DFT results

## Cu5Au (space group P4/mmm)
r²SCAN results
calculated bandgap: 0.0 eV

## ScZr2Zn6, (10-10) film, about 13 Å thick ({11-20} on the underlying hexagonal axes), with Li for the outermost Zn
HSE06 results
calculated bandgap: 0.0 eV